Calculated properties

* Ti3V2N5 in P63/mmc, (10-12) surface: DFT (PBEsol) electron work function 3.93 eV